| compound | symmetry | case | functional | remark | result |
|---|---|---|---|---|---|
| CaPdAuGa | R3m | - | PBEsol | - | bulk modulus 62 GPa |
| Bi2Ge2Se5 | P-3m1, #164 | - | HSE06 | - | calculated least direct gap 0.79 eV; calculated band gap with spin-orbit coupling 0.38 eV |
| ordered Bi2Te1.5Se1.5 | R3m, #160 | - | r²SCAN+rVV10 | - | mean Bader charge (Bi) 0.94 e; mean Bader charge (Te) -0.43 e; mean Bader charge (Se) -0.82 e |
| LuOsB2 | Pnma, #62 | - | r²SCAN | - | shear modulus 142 GPa; Young's modulus 354 GPa; Poisson ratio 0.24; density 13.5 g/cm³; hydrostatic bulk modulus 229 GPa; universal anisotropy index 0.30 |
| ordered Sc0.5Al0.5N | P3m1, #156 | - | OFR2 | - | volume 12.3 Å³ per atom |
| ordered In0.5Ga0.5P0.5Sb0.5 | R3m, #160 | -1.5% uniaxial deformation along [11-20] | r²SCAN | - | volume 27.2 Å³ per atom |
| CaSc2TiO6 | R3, #146 | Nb(Ti) center | HSE06 | - | transition level above valence band (+1/0) 4.22 eV; transition level below conduction band (+1/0) 0.98 eV |
| C13H5ClO9Ru3 | P-1, #2 | - | r²SCAN+rVV10 | - | field gradient Vzz (Cl) -15.2 ×10²¹ V/m²; field gradient's asymmetry (Cl) 0.49; quadrupole coupling size (Cl) 30.1 MHz; highest NQR line (Cl) 15.6 MHz |
| CuZr2O5 | C2, #5 | - | r²SCAN | - | net moment 0.03 μB per atom |
| Cd2OS | P3m1, #156 | - | r²SCAN | - | nearest neighbours (Cd–O) 2.18 Å; nearest neighbours (Cd–S) 2.48 Å |
| La7PtCl12 | R-3, #148 | - | r²SCAN+rVV10 | - | states at the Fermi level 0.25 per eV per atom |
| ordered In0.125Al0.875As | Pmm2, #25 | - | HSE06 | doubtful: it includes the strain energy of another functional's geometry | energy of formation -0.60 eV per atom |
| Ag3CuS2 | I4_1/a, #88 | electron transport | HSE06 + SOC | - | highest power factor over relaxation time (300 K) 8.8 ×10¹⁰ W/(m K² s); highest power factor over relaxation time (600 K) 26 ×10¹⁰ W/(m K² s); highest power factor over relaxation time (900 K) 45 ×10¹⁰ W/(m K² s) |
| TiNiIrPt | Pmmm, #47 | - | r²SCAN | - | states at the Fermi level per eV per atom of its element (Ti 3d) 0.17; states at the Fermi level per eV per atom of its element (Ni 3d) 0.51; states at the Fermi level per eV per atom of its element (Ir 5d) 0.36; states at the Fermi level per eV per atom of its element (Pt 5d) 0.21 |
| NiCuAl | Amm2, #38 | - | PBEsol | - | volume 13.7 Å³ per atom |
| In11Sb3O24 | P1, #1 | - | r²SCAN | - | electrons per atom (filled shells, Sb 5p) 1.1; band centre from the valence band top (filled shells, Sb 5p) -4.35 eV; electrons per atom (filled shells, O 2p) 5.0; band centre from the valence band top (filled shells, O 2p) -2.11 eV |